Computed values

Calculations on SnSe containing 10^19.58 Na atoms/cm³, grown at 520 °C and anion richness 1 (0 = anion-poor, 1 = anion-rich) with HSE (33% exact exchange) defect energies in mass action (remark: in holes, at the solubility limit) yield a log10 doping limit (cm⁻³) of 19.68.